{"compound": "InNi₆W", "space_group": "P4/mmm", "method": "BEEF-vdW", "mean atomic volume [Å^3/atom]": 13}